Computed values

When Ga2MnNi2 (P-3m1, No. 164) is calculated with DFT-r2SCAN, the cell volume is 68.70 Å³, the number of formula units Z is 1 and the volume per atom is 13.74 Å³. When K2HgSnS4 (C2) is calculated with DFT-HSE06 (remark: doubtful: it relaxed to a cell whose proportions differ from the given one's by over 8%), the cell volume is 466.6 Å³ and the number of atoms in the cell is 16.